First-principles data

According to r2SCAN+rVV10, tetragonal Fr3Cu2Br7 (francium copper bromide) (No. 139) has a reflection dip wavelength λ_dip of 560 nm and a reflectivity at the dip of 1 %. At the r²SCAN level, YCoC (P42/mmc) shows a largest local moment of 1.38 Bohr magnetons, a Js of 0.00 T, an abs(P(EF)) of 0.00 % and a min(E_non-FM) − EFM of -67 meV per magnetic atom. At the r2SCAN+rVV10 with HSE06 band edges level, the tetragonal Ca2ZnN2(110)/monoclinic bismuth dioxide (001) interface shows a valence band step from BiO2 to Ca2ZnN2 of 1.84 eV and a conduction band step from BiO2 to Ca2ZnN2 of 1.13 eV. According to r²SCAN, amorphous Zr67Co15Ni9Ta9 (remark: a learned potential made the glass) has a mass per unit volume of 7.764 g/cm3, a CN_avg of 12.42, a bond length (mean) of 3.032 Å and a ΔE_form of -0.027 eV/atom. At the B3LYP level, rhombohedral Mg5Ni3O8 (magnesium nickel oxide) (No. 166) (parallel (FM) spin order) shows a computed electronic band gap of 4.7 eV. At the r2SCAN+U level, DyFe2PaO8 (I-4m2) shows an electron effective mass in the ab plane of 2.0 m0 and an electron effective mass along the c axis of 19 m0. According to r2SCAN+rVV10, orthorhombic chromium antimony trisulfide (No. 62) (T = 300 K) has a third-order force as a percentage of the second-order force for classical thermal displacements of 17, a percentage contribution of four-phonon processes to the scattering of heat-carrying phonons of 10 and a tunnelling contribution as a percentage of thermal conductivity of 5. According to r²SCAN, orthorhombic Pd2SnP (palladium tin phosphide) (No. 62) has a bare Drude plasma energy of 4.14 eV, a minimum Drude plasma frequency over polarization directions of 2.78 eV, a lowest plasmon frequency of 17.35 eV, a negative of the ratio of the real to the imaginary part of the permittivity at 633 nm of 0.27, a solar absorptance of an opaque sample of 37 % and a daylight transmission at 10 nm thickness of 22 %. According to r2SCAN+rVV10, from the Fermi surface, trigonal InSn2Te3 (indium tin telluride) (No. 164) has an average Drude plasma frequency of 3.87 eV. At the r²SCAN level, Zr3WN6 (Cmc21) shows a max. phonon frequency of 947 1/cm, a highest zone-centre LO frequency of 946 1/cm, a mean phonon frequency of 395 1/cm, a Debye temperature from the mean phonon frequency of 758 K, a widest phononic band gap of 59 1/cm and a vibrational energy at 0 K of 73.5 meV/atom. According to r²SCAN, monoclinic CuRu2Cl6 (copper ruthenium chloride) (No. 8) has a volume of 20 Å³/atom. At the r²SCAN level, TiPd14Ag (P4/mmm) shows a Drude plasma frequency of 4.46 eV, a Fermi-surface rms average of vF of 3.49 ×10⁵ m/s, a λ × ρ0 of 10.4 ×10⁻¹⁶ Ω m², a plasma frequency along the direction where it is lowest of 3.89 eV, an ωp,max of 4.73 eV and a product of resistivity and electron mean free path along the most favourable axis of 9.64 ×10⁻¹⁶ Ω m². At the r2SCAN+rVV10 level, trigonal ytterbium oxysulfide (No. 164) (remark: doubtful) shows an average electron effective mass of 0.65 m0. According to r²SCAN, Pt3Cu2Zn4 (C2/m) has a number of electrons in occupied 5d states per Pt atom of 9.3, a band center ε_5d − EF of occupied Pt states of -3.37 eV, a number of electrons in occupied 3d states per Cu atom of 9.8, a band center ε_3d − EF of occupied Cu states of -2.96 eV, a number of electrons in occupied 3d states per Zn atom of 10 and a band center ε_3d − EF of occupied Zn states of -7.53 eV. At the r²SCAN level, orthorhombic Al4As2O9 (No. 55) shows a dω/dP of the highest-frequency phonon of 4.3 cm-1/GPa, a mode Grüneisen parameter of the highest-frequency phonon of 0.52, a lowest mode gamma of vibrations at 50 cm-1 or higher of -0.14 and a bulk modulus of elasticity of 121 GPa. According to r2SCAN+rVV10, orthorhombic Ba2ZnBi2 intermetallic (No. 72) has an incompressibility of 33 GPa. According to r²SCAN, tetragonal Ta7Ba2O9S (No. 99) has a formation enthalpy of -2.5 eV/atom. At the r2SCAN+rVV10 level, rhombohedral indium monoselenide (0001) on top of monoclinic Zn3Mo2O9(001) shows an ideal work of separation (W_sep) of 0.339 J/m^2, a minimum interfacial distance of 2.81 Å and an interfacial dipole of -0.617 eV. According to r²SCAN, monoclinic Gd3ONS2 (No. 12) has a volume of 20 Å³/atom. At the r2SCAN+U level, cubic CaCr3O4 (calcium chromium oxide) (No. 223) shows a shear modulus of 76 GPa and a modulus of elasticity of 197 GPa. According to HSE06, orthorhombic Ba4SSe3 (No. 65) has a computed electronic band gap of 2.9 eV. At the r²SCAN level, monoclinic ZrTeO5 (No. 15) (T = 600 K) shows a 50% thermal conductivity accumulation frequency at 100 nm grain size of 109 1/cm and a 90% thermal conductivity accumulation frequency at 100 nm grain size of 297 1/cm. At the r²SCAN level, trigonal NaLi2RhH6 (sodium lithium rhodium hydride) (No. 164) shows an E above hull of 31 meV/atom, a cohesive energy per atom of 2.79 eV/atom and a crystal density of 2.09 g/cm3. According to r²SCAN, rhombohedral Ba3CaPd8 intermetallic (No. 160) has an interband imaginary permittivity ε″ at 0.5 eV of 23, an interband imaginary permittivity ε″ at 0.75 eV of 20, an interband imaginary permittivity ε″ at 1 eV of 17, an interband imaginary permittivity ε″ at 1.25 eV of 21, an interband imaginary permittivity ε″ at 1.5 eV of 25 and an interband imaginary permittivity ε″ at 2 eV of 22.